First-principles data

formula & symmetry & theory & plasma frequency [eV] & Fermi-surface rms average of v_F [×10⁵ m/s] & λ × ρ_0 [×10⁻¹⁶ Ω m²] & minimum plasma frequency [eV] & maximum plasma frequency [eV] & product of bulk resistivity and mean free path (ρ_0λ) along the optimal axis [×10⁻¹⁶ Ω m²] \\
\hline
SrPd2Ga2 & P4/nmm & DFT (r2SCAN) & 4.94 & 6.25 & 13.3 & 3.45 & 5.54 & 10.4 \\
CaNi6Cu6 & Immm & DFT (r2SCAN) & 3.95 & 3.43 & 11.5 & 3.29 & 4.31 & 9.71 \\
Mg5CuZn & P4/mmm & DFT (r2SCAN) & 6.95 & 10.4 & 11.0 & 6.66 & 7.09 & 10.6 \\
Sn3Bi2Sb6 & R-3m & r2SCAN+rVV10 & 2.85 & 6.93 & 46.3 & 2.52 & 3.00 & 43.4 \\